Simulation summary

Crystal & Space group & Method & Remark & Total spin moment [μB per formula unit] \\
\hline
KTbCdTe3 & Cmcm & r²SCAN+rVV10 & 4f moments left out & 0.00 \\
CsCl-type lithium fluoride & - & r2SCAN & - & 0.00 \\
RbNa2I3 & P-3m1 & PBE & - & 0.00 \\
Sn3Te2S10 & P-1 & r²SCAN+rVV10 & - & 0.00 \\
SmCuZnAs2 & P3m1 & r2SCAN & 4f moments left out & 0.00 \\
FeGa2Se4 & I-42m & PBEsol & other calculations of this phase find no net moment & 4.00 \\
Rb2VO2(AsO4) & P2_1 & r2SCAN & - & 0.00 \\
infinite-layer LaNiO2 & - & r2SCAN & - & 0.00 \\
Na3CaW4O7N5 & P1 & r²SCAN+rVV10 & - & 0.00 \\
Ra3Mn2O8 & R-3m & r²SCAN+U & - & 0.00 \\
NiPdO4 & P2_1/c & r²SCAN+rVV10 & - & 0.00 \\
Pb2BiTe3I & R3m & r²SCAN+rVV10 & - & 0.00 \\
Sc2W7 & I4/mmm & r2SCAN & - & 0.00 \\
Ti2Nb2Co3Ru & Fmmm & PBE & another spin order may be lower & 4.20 \\
Sb2CrS6 & C2/m & r2SCAN & other calculations of this phase find no net moment & 2.46 \\
SrSn2Bi & Cmcm & r²SCAN+rVV10 & - & 0.00 \\